Calculated properties

## AlCuRu₂ (Pmm2)
MACE-MPA-0 (machine-learned potential) results
shear modulus (VRH average): 75.59 GPa
polycrystalline Young's modulus (Hill): 202.2 GPa
νH: 0.337
isotropic aggregate VP: 5.866 km/s
transverse wave speed cT in a polycrystalline solid: 2.906 km/s
Debye temperature ΘD from the average sound velocity: 407.1 K

## SnGeSi4 (I-4m2)
GGA-PBEsol results
shear modulus (VRH average): 50.28 GPa
polycrystalline Young's modulus (Hill): 124.0 GPa
C11: 152.5 GPa
C12: 27.52 GPa
C13: 52.20 GPa

## Al₃Ag (I4/mmm)
PET-OMAD-S (machine-learned potential) results
shear modulus (VRH average): 26.19 GPa
polycrystalline Young's modulus (Hill): 71.19 GPa
C11: 121.2 GPa
C12: 69.23 GPa
C13: 59.30 GPa
C33: 139.1 GPa

## InNaS₂ (R-3m)
GGA-PBEsol results
shear modulus (VRH average): 30.94 GPa
polycrystalline Young's modulus (Hill): 77.30 GPa
C11: 108.5 GPa
C12: 36.71 GPa
C13: 26.59 GPa
C33: 75.68 GPa

## AlCuTi (I4mm)
EAM (force field) results
remark: doubtful: it relaxed to a cell whose proportions differ from the given one's by over 8%
shear modulus (VRH average): 33.59 GPa
polycrystalline Young's modulus (Hill): 88.33 GPa
C11: 141.2 GPa
C12: 43.62 GPa
C13: 69.10 GPa
C33: 83.67 GPa

## TaO (tantalum monoxide) (Pm-3m)
PET-OMAD-S (machine-learned potential) results
shear modulus (VRH average): 148.6 GPa
polycrystalline Young's modulus (Hill): 376.6 GPa
C11: 532.5 GPa
C12: 137.8 GPa
C44: 122.8 GPa
νH: 0.267

## rocksalt lead sulfide
GGA-PBEsol results
shear modulus (VRH average): 32.99 GPa
polycrystalline Young's modulus (Hill): 83.63 GPa
C11: 148.5 GPa
C12: 15.68 GPa
C44: 19.81 GPa
frequency of the highest optical mode at Γ in the computed cell: 113.7 cm^-1
measured: shear modulus = 31.9 GPa (galena, single crystal, 298 K), Young's modulus = 84 GPa (cubic, 293 K, polycrystal average from single-crystal data), C11 = 127 GPa (rock salt, 300 K), C12 = 29.8 GPa (cubic), C44 = 24.8 GPa (cubic)

## MgSiS3 (Cc)
GGA-PBEsol results
shear modulus (VRH average): 14.13 GPa
polycrystalline Young's modulus (Hill): 36.05 GPa
frequency of the highest optical mode at Γ in the computed cell: 613.1 cm^-1
νH: 0.275
isotropic aggregate VP: 4.525 km/s
transverse wave speed cT in a polycrystalline solid: 2.519 km/s